{"formula": "B₃N₃H₆Cl₆", "sg": "Pnma, #62", "xc": "r2SCAN with spin–orbit coupling", "r2SCAN band gap with spin-orbit coupling [eV]": 6.55}
{"formula": "LiNb3Rh4Bi4", "sg": "I-42m", "xc": "r2SCAN with spin–orbit coupling", "r2SCAN band gap with spin-orbit coupling [eV]": 0.55}
{"formula": "C₈H₂₈Cl₈N₄O₂Sn", "sg": "P-1, #2", "xc": "r2SCAN with spin–orbit coupling", "r2SCAN band gap with spin-orbit coupling [eV]": 3.64}
{"formula": "La4Se5S", "sg": "Immm", "xc": "r2SCAN with spin–orbit coupling", "r2SCAN band gap with spin-orbit coupling [eV]": 0.95}